First-principles data

crystal	space group	functional	result
rhombohedral gold gallium oxide AuGaO<sub>2</sub>	R-3m	r2SCAN	volume of the unit cell (hexagonal axes, 12 atoms) 144.4 Å³
Ti2MoSn	P42/mmc	r2SCAN	volume of the unit cell (8 atoms) 137.5 Å³